DFT results

Task: estimate the DFT (r2SCAN) result for triclinic ZrAl₂B₂₈ [P1].
Answer: r2SCAN band gap before spin-orbit correction 0.25 eV

Q: What does DFT (r2SCAN) give for KNaTeBr6 [P312]?
A: The r2SCAN band gap before spin-orbit correction is 2.76 eV.

Q: What does DFT (r2SCAN) give for trigonal Na₂LiIrH₆ [P3̄m1]?
A: The r2SCAN band gap before spin-orbit correction is 3.61 eV.

Task: estimate the DFT (r2SCAN) result for monoclinic MgSn₅Te₆ [C2/m].
Answer: r2SCAN band gap before spin-orbit correction 0.23 eV

Task: estimate the DFT (r2SCAN) result for CaZnGeO4 [Cmcm].
Answer: r2SCAN band gap before spin-orbit correction 3.03 eV

Q: What does DFT (r2SCAN) give for Li3BaP2 [C2/m]?
A: The r2SCAN band gap before spin-orbit correction is 0.73 eV.

Task: estimate the DFT (r2SCAN) result for Ag2InAlO4 [P-3m1].
Answer: r2SCAN band gap before spin-orbit correction 1.15 eV

Q: What does DFT (r2SCAN) give for orthorhombic Rb₈As₂Se [Immm]?
A: The r2SCAN band gap before spin-orbit correction is 0.64 eV.

Task: estimate the DFT (r2SCAN) result for monoclinic Ca₄PCl₅ [C2/m].
Answer: r2SCAN band gap before spin-orbit correction 2.22 eV

Q: What does DFT (r2SCAN) give for rhombohedral K₂Pd₃PtSe₆ [R3̄m]?
A: The r2SCAN band gap before spin-orbit correction is 1.18 eV.

Q: What does DFT (r2SCAN) give for orthorhombic SrLaON [Pbcm]?
A: The r2SCAN band gap before spin-orbit correction is 1.36 eV.

Task: estimate the DFT (r2SCAN) result for monoclinic Al₂O₃ [P2/c].
Answer: r2SCAN band gap before spin-orbit correction 5.26 eV
Experiment gives Al2O3 (α, R-3c) a band gap of 8.8 eV (direct).

Q: What does DFT (r2SCAN) give for trigonal Ra₃As₂S₈ [P3̄m1]?
A: The r2SCAN band gap before spin-orbit correction is 1.62 eV.

Task: estimate the DFT (r2SCAN) result for tetragonal Cs₄OBr₂ [I4/mmm].
Answer: r2SCAN band gap before spin-orbit correction 1.02 eV

Q: What does DFT (r2SCAN) give for trigonal Rb₃KAg₂H₆ [P3̄m1]?
A: The r2SCAN band gap before spin-orbit correction is 2.53 eV.

Q: What does DFT (r2SCAN) give for monoclinic LaPO₄?
A: The r2SCAN band gap before spin-orbit correction is 5.37 eV.
In experiments on it, the band gap is 8.7 eV.

Task: estimate the DFT (r2SCAN) result for In2SnI2Br2 [C2/m].
Answer: r2SCAN band gap before spin-orbit correction 1.41 eV

Q: What does DFT (r2SCAN) give for monoclinic Al₃AsTe₃ [Cm]?
A: The r2SCAN band gap before spin-orbit correction is 0.88 eV.

Task: estimate the DFT (r2SCAN) result for cubic LiBC₄N₄ [P4̄3m].
Answer: r2SCAN band gap before spin-orbit correction 6.87 eV

Q: What does DFT (r2SCAN) give for tetragonal ZnBeS₂ [I4̄2d]?
A: The r2SCAN band gap before spin-orbit correction is 3.56 eV.

Q: What does DFT (r2SCAN) give for cubic Li₃TlZn₄F₁₂ [Im3̄]?
A: The r2SCAN band gap before spin-orbit correction is 4.78 eV.

Task: estimate the DFT (r2SCAN) result for rhombohedral NaTlAg₂Cl₆ [R3].
Answer: r2SCAN band gap before spin-orbit correction 1.12 eV

Q: What does DFT (r2SCAN) give for orthorhombic Ra₂CdAs₂ [Cmc2₁]?
A: The r2SCAN band gap before spin-orbit correction is 0.51 eV.

Q: What does DFT (r2SCAN) give for Be2SeS [P-4m2]?
A: The r2SCAN band gap before spin-orbit correction is 2.97 eV.